DFT results

DFT-r2SCAN run on Al2SiO5 (space group I41/amd) finished: crystal density = 3.38 g/cc, cohesive energy Ec = 6.45 eV/atom; vs experiment: Al2SiO5 (andalusite, Pnnm): density 3.2 g/cm³ (approximate)
DFT-r2SCAN run on Y2ScMg6 (space group No. 191) finished: crystal density = 2.69 g/cc